Simulation summary

Crystal; Symmetry; Functional; Unit cell volume (hexagonal axes, 42 atoms) [Å³]
Ac3 Br1 N3; R-3, rhombohedral; r²SCAN+rVV10; 1108